DFT results

tetragonal Ga2GeTe (I-42d) by a fit to the RPA's screening (on r2SCAN's bands) → range-separation parameter μ 1.16 Å⁻¹
LaVO4 (I41/a) by a fit to the RPA's screening (on r2SCAN's bands) → range-separation parameter μ 1.41 Å⁻¹
BiSbS3 (Pnma) by a fit to the RPA's screening (on r2SCAN's bands) → range-separation parameter μ 1.22 Å⁻¹
triclinic BeAlZrBO6 (P-1) by a fit to the RPA's screening (on r2SCAN's bands) → range-separation parameter μ 1.50 Å⁻¹